First-principles data

When monoclinic Mg12HfV4O18 (space group #10) (temperature: 300) is calculated with Boltzmann equation in r2SCAN+U (remark: without scattering by spins), the average lattice thermal conductivity at 300 K from the Boltzmann transport equation with r2SCAN+U is 13.24 W/mK, the smallest principal value of the r2SCAN+U lattice thermal conductivity tensor at 300 K is 6.94 W/mK and the κ_lat anisotropy (most conductive over least conductive direction) at T = 300 K calculated with r2SCAN+U is 2.8.